Computed values

r2SCAN meta-GGA predicts that La₂Co₃Ni (R3̄m) has a density of states at the Fermi level of 0.57 per eV per atom.
r2SCAN meta-GGA predicts that La3Pt4Al7 (C2/m) has a density of states at the Fermi level of 0.48 per eV per atom.
r2SCAN meta-GGA predicts that La5Pd2Ge5 (C2/m) has a density of states at the Fermi level of 0.51 per eV per atom.
r2SCAN meta-GGA gives VZnAl₂ (P4/mmm) a density of states at the Fermi level of 0.34 per eV per atom.
r2SCAN meta-GGA predicts that ordered Ag₇Sn₀.₅Ge₀.₅ (Amm2) has a density of states at the Fermi level of 0.26 per eV per atom.
r2SCAN+rVV10 predicts that La₄NiSe₃ (P2/c) has a density of states at the Fermi level of 0.50 per eV per atom.
r2SCAN meta-GGA predicts that Ti₂Nb₃Pd (P1̄) has a density of states at the Fermi level of 0.89 per eV per atom.
r2SCAN meta-GGA predicts that Co2Pt2GeSi (P4mm) has a density of states at the Fermi level of 0.50 per eV per atom.
r2SCAN meta-GGA predicts that ScMgB (P-3m1) has a density of states at the Fermi level of 0.66 per eV per atom.
r2SCAN meta-GGA gives Rh3Zn2In2 (C2/m) a density of states at the Fermi level of 0.42 per eV per atom.
r2SCAN+rVV10 gives Ba₃Ag₂ (I4/mmm) a density of states at the Fermi level of 0.96 per eV per atom.
r2SCAN meta-GGA predicts that Y₂Ni₄InGa₃ (P4̄m2) has a density of states at the Fermi level of 0.71 per eV per atom.
r2SCAN meta-GGA gives La₂IrPd₃Ge₄ (P4̄m2) a density of states at the Fermi level of 0.53 per eV per atom.
r2SCAN meta-GGA predicts that Hf₃VC₂As₂ (P3m1) has a density of states at the Fermi level of 0.39 per eV per atom.
r2SCAN meta-GGA predicts that Er2Mn12P7 (P-6) has a density of states at the Fermi level of 0.54 per eV per atom.
r2SCAN meta-GGA predicts that Zr₅Fe₄Zn (P4/mmm) has a density of states at the Fermi level of 0.57 per eV per atom.
r2SCAN meta-GGA predicts that CaLa₃Rh₂ (C2/m) has a density of states at the Fermi level of 0.78 per eV per atom.
r2SCAN meta-GGA predicts that LaY₃Co₈P₈ (P4/mmm) has a density of states at the Fermi level of 0.36 per eV per atom.
r2SCAN meta-GGA predicts that Ca₁₃Rh₂ (P1̄) has a density of states at the Fermi level of 0.87 per eV per atom.
r2SCAN meta-GGA predicts that Ti₄V₂In₃C₃ (C2/c) has a density of states at the Fermi level of 0.46 per eV per atom.
r2SCAN meta-GGA gives Ni₆RhGe (C2/m) a density of states at the Fermi level of 1.05 per eV per atom.
r2SCAN meta-GGA predicts that SrCoGe₃ (Cmmm) has a density of states at the Fermi level of 0.47 per eV per atom.
r2SCAN meta-GGA gives Y₂TaIr₄Ge₃ (P4̄m2) a density of states at the Fermi level of 0.55 per eV per atom.
r2SCAN meta-GGA predicts that Ca₅ZnGa₄ (P4/mmm) has a density of states at the Fermi level of 0.46 per eV per atom.
r2SCAN meta-GGA gives Sc₆CrRu₅ (Cmmm) a density of states at the Fermi level of 0.51 per eV per atom.
r2SCAN meta-GGA gives LaYGe (I4/mmm) a density of states at the Fermi level of 0.60 per eV per atom.
r2SCAN meta-GGA predicts that Mg₅Ga (P6̄m2) has a density of states at the Fermi level of 0.37 per eV per atom.
r2SCAN meta-GGA gives LaCoPO (P4/nmm) a density of states at the Fermi level of 0.22 per eV per atom.
r2SCAN meta-GGA predicts that NbWFe₄ (F4̄3m) has a density of states at the Fermi level of 0.59 per eV per atom.
r2SCAN meta-GGA predicts that Ba₃Pt₂Sn₄ (C2/m) has a density of states at the Fermi level of 0.56 per eV per atom.
r2SCAN meta-GGA predicts that ScMnPd₂ (P4/mmm) has a density of states at the Fermi level of 0.50 per eV per atom.
r2SCAN meta-GGA predicts that ZrV₂B₄ (Immm) has a density of states at the Fermi level of 0.19 per eV per atom.